Calculated properties

Compound; Space group; Method; Result
NiIn6; P4/mmm; r²SCAN; volume of the conventional unit cell (Z = 1) 163.1 Å³
Y6PdBi2; P-62m; r2SCAN+rVV10; unit-cell volume (9 atoms) 254.5 Å³
Ta5Ga3C; P63/mcm; r²SCAN; unit cell volume (18 atoms) 271.3 Å³
CmIn; P4/mmm; r²SCAN; cell volume (2 atoms) 54.60 Å³